DFT results

At the r2SCAN meta-GGA level, Br1 Dy1 Mo1 O4 (space group #2) shows a unit-cell volume of 493.1 Å³, a number of atoms in the cell of 28 and a volume per atom of 17.61 Å³.
According to MACE-MPA-0 (machine-learned potential), Ni2Ga3 (space group P-3m1) has a unit-cell volume of 70.89 Å³, a number of atoms in the cell of 5 and a volume per atom of 14.18 Å³.
According to DFT (PBE), K6O(O2)2 (space group C2/m) has a unit-cell volume (Z = 2) of 456.5 Å³.
According to rigid-ion Morse (force field), ordered Mg0.5Zn0.5O (space group #12) has a unit-cell volume of 222.9 Å³, a number of atoms in the cell of 24 and a volume per atom of 9.287 Å³.
At the r2SCAN+D3(BJ) level, Co2 S1 (space group #63) shows a unit-cell volume (12 atoms) of 162.2 Å³.
According to PET-MAD-S 1.6+D3(BJ) (machine-learned potential), S4 Se3 Zn7 (space group #160) has a unit-cell volume (hexagonal axes, Z = 3) of 864.6 Å³.
At the r2SCAN+U level, Cr1 Cu1 O6 Sb1 (space group #102) shows a unit-cell volume of 184.3 Å³ and a number of atoms in the cell of 18.
According to r2SCAN meta-GGA, B8 Br1 Ir7 Pt1 (space group #59) has a unit-cell volume of 480.8 Å³ and a number of atoms in the cell of 34.
At the DFT (PBEsol) level, Ti2Mo2CN (space group Imm2) shows a unit-cell volume of 148.2 Å³ and a number of formula units Z of 2.
At the DFT (PBEsol) level, A15 V3Sn shows a unit-cell volume of 117.6 Å³, a number of formula units Z of 2 and a volume per atom of 14.70 Å³.
According to vdW-DF3-opt1, I1 P1 Te1 (space group #156) has a unit-cell volume of 87.37 Å³ and a number of atoms in the cell of 3.
According to r2SCAN+U, Cl4 Na2 Ti1 (space group #55) has a unit-cell volume (14 atoms) of 320.3 Å³ and a volume per atom of 22.88 Å³.
According to r2SCAN+rVV10, Br6 Ga1 Li1 Pa1 (space group #163) has a unit-cell volume of 572.6 Å³ and a number of formula units Z of 2.
According to DFT-LDA, MgAl (space group P4/mmm) has a unit-cell volume (Z = 1) of 37.43 Å³ and a volume per atom of 18.71 Å³.
According to DFT (PBE), N3 Nb2 Ta1 (space group #164) has a unit-cell volume (Z = 1) of 64.80 Å³.
At the DFT (PBEsol) level, CdO (cadmium oxide) (space group #194) shows a unit-cell volume of 52.01 Å³ and a number of formula units Z of 2.